Calculated properties

r²SCAN predicts that LiMgBe2H7 [C2] has a volume of the conventional unit cell of 186.6 Å³ and a number of formula units Z of 2.
r²SCAN gives Tl3Sc2SbS6 [C2/m] a volume of the conventional unit cell (24 atoms) of 580.6 Å³ and a volume per atom of 24.19 Å³.